Calculated properties

At the r2SCAN, against HSE06's band edges level, a Ge$_{\mathrm{S}}$ center in rock-salt magnesium monosulfide shows a defect PL peak position of 1.24 eV and a classical capture barrier of 0.57 eV.
At the r2SCAN, against HSE06's band edges level, a Sb$_{\mathrm{O}}$ center in wolframite-type scandium orthotantalate shows a defect PL peak position of 3.41 eV and a classical capture barrier of 3.51 eV.